Simulation summary

InMnGaF6 (P312, no. 149) by PBEsol → unit cell volume (9 atoms) 146.2 Å³